{"formula": "KTlO2", "sg": "#166", "xc": "a calculation of effective masses (r2SCAN on HSE06's structure, without spin-orbit coupling)", "r²SCAN mean hole effective mass mh* [m0]": 2.02, "electron DOS mass [m0]": 0.33, "smallest principal value of the conduction-band effective mass tensor [m0]": 0.30, "electron effective mass in the heaviest direction [m0]": 0.41, "splitting between the lowest and next conduction bands at the conduction band minimum [eV]": 4.58, "valence-band DOS effective mass [m0]": 7.19}
{"formula": "Ba2HgMoO6", "sg": "#225", "xc": "a calculation of effective masses (r2SCAN on HSE06's structure, without spin-orbit coupling)", "r²SCAN mean hole effective mass mh* [m0]": 0.65, "electron DOS mass [m0]": 5.67, "smallest principal value of the conduction-band effective mass tensor [m0]": 2.61, "electron effective mass in the heaviest direction [m0]": 2.61, "splitting between the lowest and next conduction bands at the conduction band minimum [eV]": 0.11, "valence-band DOS effective mass [m0]": 7.71}
{"formula": "KSi2N3", "sg": "#15", "xc": "a calculation of effective masses (r2SCAN on HSE06's structure, without spin-orbit coupling)", "r²SCAN mean hole effective mass mh* [m0]": 1.00, "electron DOS mass [m0]": 1.36, "smallest principal value of the conduction-band effective mass tensor [m0]": 0.59, "electron effective mass in the heaviest direction [m0]": 1.17, "splitting between the lowest and next conduction bands at the conduction band minimum [eV]": 0.40, "valence-band DOS effective mass [m0]": 2.29}
{"formula": "Na2O2", "sg": "P-62m", "xc": "a calculation of effective masses (r2SCAN on HSE06's structure, without spin-orbit coupling)", "r²SCAN mean hole effective mass mh* [m0]": 3.58, "electron DOS mass [m0]": 0.80, "smallest principal value of the conduction-band effective mass tensor [m0]": 0.46, "electron effective mass in the heaviest direction [m0]": 1.09, "splitting between the lowest and next conduction bands at the conduction band minimum [eV]": 0.65, "valence-band DOS effective mass [m0]": 5.88}
{"formula": "double perovskite Ba2CdWO6", "sg": "#225", "xc": "a calculation of effective masses (r2SCAN on HSE06's structure, without spin-orbit coupling)", "r²SCAN mean hole effective mass mh* [m0]": 0.84, "electron DOS mass [m0]": 3.94, "smallest principal value of the conduction-band effective mass tensor [m0]": 1.87, "electron effective mass in the heaviest direction [m0]": 1.87, "splitting between the lowest and next conduction bands at the conduction band minimum [eV]": 0.92, "valence-band DOS effective mass [m0]": 9.14}
{"formula": "KAlTe2", "sg": "#122", "xc": "a calculation of effective masses (r2SCAN on HSE06's structure, without spin-orbit coupling)", "r²SCAN mean hole effective mass mh* [m0]": 0.74, "electron DOS mass [m0]": 0.31, "smallest principal value of the conduction-band effective mass tensor [m0]": 0.30, "electron effective mass in the heaviest direction [m0]": 0.38, "splitting between the lowest and next conduction bands at the conduction band minimum [eV]": 0.54, "valence-band DOS effective mass [m0]": 0.73}
{"formula": "Zn2BeSe3", "sg": "#44", "xc": "a calculation of effective masses (r2SCAN on HSE06's structure, without spin-orbit coupling)", "r²SCAN mean hole effective mass mh* [m0]": 0.52, "electron DOS mass [m0]": 0.17, "smallest principal value of the conduction-band effective mass tensor [m0]": 0.17, "electron effective mass in the heaviest direction [m0]": 0.18, "splitting between the lowest and next conduction bands at the conduction band minimum [eV]": 1.57, "valence-band DOS effective mass [m0]": 0.85}